r2SCAN gives MgGaCrS₄ (Imma, No. 74) a Cr–S nearest-neighbor distance of 2.42 angstrom, a Mg–S nearest-neighbor distance of 2.42 angstrom and a Ga–S nearest-neighbor distance of 2.45 angstrom.
r2SCAN gives Ba6ZnRu2O12 (C2/m) a Ru–O nearest-neighbor distance of 1.90 angstrom, a Zn–O nearest-neighbor distance of 2.01 angstrom and a Ba–O nearest-neighbor distance of 2.65 angstrom.
r2SCAN gives CaRu2B6 (Immm) a shortest B–B distance of 1.73 angstrom, a Ru–B nearest-neighbor distance of 2.12 angstrom and a Ca–B nearest-neighbor distance of 2.85 angstrom.
r2SCAN+rVV10 predicts that Rb4AuH2F (P2/m) has a Rb–F nearest-neighbor distance of 2.87 angstrom, a Rb–H nearest-neighbor distance of 2.87 angstrom and a Rb–Au nearest-neighbor distance of 3.24 angstrom.
r2SCAN predicts that Ni₃Se₈ (R3̄, No. 148) has a shortest Se–Se distance of 2.36 angstrom and a Ni–Se nearest-neighbor distance of 2.48 angstrom.
r2SCAN predicts that Ba₂Cu₃ZnF₁₄ (C2/c, No. 15) has a Cu–F nearest-neighbor distance of 1.87 angstrom, a Zn–F nearest-neighbor distance of 2.07 angstrom and a Ba–F nearest-neighbor distance of 2.64 angstrom.
r2SCAN predicts that YCuAu4Zn2 (R-3m) has a Cu–Au nearest-neighbor distance of 2.62 angstrom, an Au–Zn nearest-neighbor distance of 2.64 angstrom and an Y–Au nearest-neighbor distance of 3.01 angstrom.
r2SCAN gives Hf₃Zr₂Pt₂ (C2/m, No. 12) a Hf–Pt nearest-neighbor distance of 2.68 angstrom and a Zr–Pt nearest-neighbor distance of 2.86 angstrom.
r2SCAN gives FePt5 (C2/m) a Fe–Pt nearest-neighbor distance of 2.69 angstrom and a shortest Pt–Pt distance of 2.72 angstrom.
r2SCAN+rVV10 predicts that RbAuSe₃ (C2/c, No. 15) has an Au–Se nearest-neighbor distance of 2.42 angstrom, a shortest Se–Se distance of 2.42 angstrom and a Rb–Se nearest-neighbor distance of 3.38 angstrom.
r2SCAN+rVV10 gives Cs₃Ag₂CaCl₉ (P3̄m1, No. 164) an Ag–Cl nearest-neighbor distance of 2.54 angstrom, a Ca–Cl nearest-neighbor distance of 2.68 angstrom and a Cs–Cl nearest-neighbor distance of 3.65 angstrom.
r2SCAN+rVV10 gives C10H14Cl4CoN4 (C2/c) a N–H nearest-neighbor distance of 1.02 angstrom, a C–H nearest-neighbor distance of 1.08 angstrom, a C–N nearest-neighbor distance of 1.33 angstrom, a H–Cl nearest-neighbor distance of 2.24 angstrom and a Co–Cl nearest-neighbor distance of 2.26 angstrom.
r2SCAN+U gives TlFe₃(CO₃)₄ (C2, No. 5) a C–O nearest-neighbor distance of 1.25 angstrom, a Fe–O nearest-neighbor distance of 1.97 angstrom and a Tl–O nearest-neighbor distance of 2.63 angstrom.
r2SCAN gives TiTa5Pt2 (P-4m2) a Ti–Ta nearest-neighbor distance of 2.55 angstrom, a shortest Ta–Ta distance of 2.58 angstrom and a Ta–Pt nearest-neighbor distance of 2.83 angstrom.
r2SCAN predicts that dilead trioxide (P2₁/c, No. 14) has a Pb–O nearest-neighbor distance of 2.11 angstrom.
r2SCAN gives Ti₂Au₃Zn (P3̄m1, No. 164) a Ti–Au nearest-neighbor distance of 2.65 angstrom and an Au–Zn nearest-neighbor distance of 2.67 angstrom.